| crystal | symmetry | method | result |
|---|---|---|---|
| triclinic KMo2(P2O7)2 | No. 2 | r2SCAN+U | volume of the conventional unit cell 283.5 Å³; number of formula units Z 1 |
| orthorhombic Y2NiB10 | No. 55 | r2SCAN | volume of the conventional unit cell 253.5 Å³; number of formula units Z 2; volume per atom 9.750 Å³ |
| cubic Co7Ge | No. 229 | r2SCAN | volume of the conventional unit cell 180.5 Å³; number of formula units Z 2 |
| rhombohedral ScSbS3 | No. 160 | optB86b-vdW | volume of the conventional unit cell (hexagonal axes) 338.4 Å³; number of formula units Z 3 |
| Ir2AgP2Cl | I4/mmm | r2SCAN | volume of the conventional unit cell 232.8 Å³; number of atoms in the cell 12 |
| orthorhombic SbTe2I | No. 51 | WC | volume of the conventional unit cell 280.6 Å³; number of formula units Z 2; volume per atom 35.07 Å³ |
| orthorhombic MgZrMo3O12 | No. 33 | r2SCAN | volume of the conventional unit cell (68 atoms) 1217 Å³ |
| purple plague (AuAl2) | Fm-3m | PBEsol | volume of the conventional unit cell 216.3 Å³; number of formula units Z 4 |
| orthorhombic HfNb8Mo7O32 | No. 42 | r2SCAN+U | volume of the conventional unit cell 2306 Å³; number of formula units Z 4 |
| L12 TiCo3 | - | MACE-MPA-0 (machine-learned potential) | volume of the conventional unit cell 46.68 Å³; number of atoms in the cell 4 |
| monoclinic B4NP2As | No. 8 | HSE06 | volume of the conventional unit cell 167.2 Å³; number of atoms in the cell 16; volume per atom 10.45 Å³ |
| Cd4Zn2Se3STe2 | C2 | LDA | volume of the conventional unit cell 641.5 Å³; number of formula units Z 2; volume per atom 26.73 Å³ |
| monoclinic MgV3O4 | No. 12 | r2SCAN+U | volume of the conventional unit cell 317.1 Å³; number of formula units Z 4 |
| HfSi2C3 | P63mc | PET-OMAD-S+D3(BJ) (machine-learned potential) | volume of the conventional unit cell 142.7 Å³; number of atoms in the cell 12 |
| rhombohedral CsNa2Sb | No. 160 | PBEsol | volume of the conventional unit cell (hexagonal axes) 499.5 Å³; number of atoms in the cell 12 |
| tetragonal AgAu | No. 123 | PBE | volume of the conventional unit cell (2 atoms) 35.42 Å³ |
| Sc2Tc2O7 | Fd-3m | r2SCAN | volume of the conventional unit cell (88 atoms) 972.4 Å³ |
| triclinic LaMnAlO4 | No. 1 | r2SCAN+U | volume of the conventional unit cell 699.3 Å³; number of atoms in the cell 63 |
| tetragonal CsMg4P3 | No. 123 | r2SCAN+rVV10 | volume of the conventional unit cell 197.9 Å³; number of atoms in the cell 8; volume per atom 24.74 Å³ |
| In3GaN4 | Cm | r2SCAN | volume of the conventional unit cell 231.5 Å³; number of formula units Z 2; volume per atom 14.47 Å³ |
| rhombohedral Zn2BiS | No. 166 | AM05 | volume of the conventional unit cell (hexagonal axes) 240.9 Å³; number of atoms in the cell 12 |
| SnMgS2 | I4mm | PBE+D3(BJ) | volume of the conventional unit cell (Z = 2) 168.4 Å³; volume per atom 21.05 Å³ |
| rhombohedral SrGe2As2 | No. 166 | rev-vdW-DF2 | volume of the conventional unit cell (hexagonal axes) 363.1 Å³; number of atoms in the cell 15 |
| tetragonal SrNb2Ir2 | No. 139 | r2SCAN+SOC | volume of the conventional unit cell (Z = 2) 212.5 Å³ |
| monoclinic Cu2CdSiTe2S2 | No. 5 | r2SCAN | volume of the conventional unit cell (16 atoms) 371.5 Å³ |
| monoclinic Sn2VS4Te2 | No. 8 | r2SCAN+D3(BJ) | volume of the conventional unit cell 445.4 Å³; number of atoms in the cell 18; volume per atom 24.75 Å³ |
| CaCd3Se4 | I-42m | r2SCAN+rVV10 | volume of the conventional unit cell (16 atoms) 478.9 Å³ |
| tetragonal Fe3Rh4Si | No. 139 | HISS | volume of the conventional unit cell (Z = 2) 208.5 Å³ |
| Ga2Al2GeO8 | C2/m | PBEsol | volume of the conventional unit cell 268.9 Å³; number of formula units Z 2; volume per atom 10.34 Å³ |
| cubic CuIr2S4 | - | LDA | volume of the conventional unit cell 922.5 Å³; number of atoms in the cell 56; volume per atom 16.47 Å³ |
| trigonal Ir2Al2Si | No. 164 | r2SCAN | volume of the conventional unit cell 75.05 Å³; number of formula units Z 1 |
| hexagonal NiRu2Co | No. 187 | MACE-MPA-0 (machine-learned potential) | volume of the conventional unit cell 50.05 Å³; number of atoms in the cell 4; volume per atom 12.51 Å³ |